DFT results

1. Li4O5W in I4, tetragonal: PBEsol cell volume V (Z = 2) 175.9 Å³
2. BaLa3S3Te in Imma, orthorhombic: PBEsol unit cell volume (Z = 4) 903.6 Å³
3. O7PdSm4 in P-1, triclinic: r2SCAN unit-cell volume (24 atoms) 344.2 Å³
4. Ag3Au4Mn in I4/mmm, tetragonal: r2SCAN volume of the unit cell 274.4 Å³, number of formula units Z 2
5. C12H8ClNO5S in P-1, triclinic: r2SCAN+rVV10 cell volume 602.6 Å³, number of atoms in the cell 56
6. NaMoTl2F6 in Fm-3m: MACE-MPA-0 (machine-learned potential) volume of the unit cell 704.8 Å³, number of atoms in the cell 40
7. BaPbZr2O6 in P4/mmm: PET-MAD-S 1.6 (machine-learned potential) cell volume (10 atoms) 146.1 Å³
8. MgY in P-6m2: PET-OMat-S (machine-learned potential) unit-cell volume (6 atoms) 170.8 Å³, volume per atom 28.47 Å³